Computed values

Within HSE06, Al2Ga2P3As (space group Cmm2) is found to have a volume of the conventional unit cell (16 atoms) of 335.8 Å³.

BaCaOSe (space group P63mc) was studied in r2SCAN, where its volume of the conventional unit cell (Z = 2) equals 221.1 Å³ and its volume per atom equals 27.64 Å³.

Within PBEsol, Cu2O (space group Pn-3m) is found to have a volume of the conventional unit cell of 75.17 Å³ and a number of atoms in the cell of 6.

Within PBEsol, WMoPb2O8 (space group I-4) is found to have a volume of the conventional unit cell of 354.1 Å³, a number of formula units Z of 2 and a volume per atom of 14.76 Å³.